Simulation summary

1. tetragonal Ca1 In4 Mg3 (P4/mmm, No. 123): r2SCAN CIELAB lightness L* 89, CIELAB red-green coordinate a* 4, yellowness (b*) 2, C* (CIELAB color) 4